formula & symmetry & system & method & result \\
\hline
SmGd$_{3}$Al$_{4}$O$_{12}$ & No. 6 & - & r²SCAN & electrons per atom (filled shells, Al 3p) 0.7; band centre from the valence band top (filled shells, Al 3p) -3.76 eV; electrons per atom (filled shells, O 2p) 5.0; band centre from the valence band top (filled shells, O 2p) -2.10 eV \\
MoIrAl$_{3}$ & No. 164 & - & r²SCAN & density 8.01 g/cm³; energy above competing phases 88 meV/atom; cohesive energy 5.27 eV/atom; states at Fermi level 0.25 per eV per atom \\
AgBrCl$_{2}$ & No. 166 & - & r²SCAN+rVV10 & mean Bader charge (Ag) 0.65 e; mean Bader charge (Br) 0.16 e; mean Bader charge (Cl) -0.41 e \\
monoclinic InVO$_{4}$ & No. 12 & (010) face, 2 O (out of 6 O) termination above In, a half-occupied layer of V, 4 O (out of 6 O) and In$_{2}$V$_{2}$O$_{4}$, from the bulk band edges & r²SCAN & surface ionization energy 7.25 eV \\
PdAu$_{2}$Zn$_{5}$ & No. 139 & - & r²SCAN & elastic constant (C11) 193 GPa; elastic constant (C12) 77.2 GPa; elastic constant (C13) 127 GPa; elastic constant (C33) 134 GPa; elastic constant (C44) 71.8 GPa; elastic constant (C66) 13.5 GPa \\
Sr2TaO3N & Immm & - & r²SCAN & gap slope with pressure -11.7 meV/GPa; calculated gap slope with log volume 1.72 eV; calculated least direct gap slope with log volume 1.72 eV; hydrostatic bulk modulus 147 GPa \\
cubic GeTe(111) with a DyH$_{2}$(111) overlayer & - & - & r²SCAN+rVV10 & shortest distance across 2.56 Å; interface dipole -1.17 eV \\
RbCN & Pmmn & - & HSE & volume 26.9 Å³ per atom \\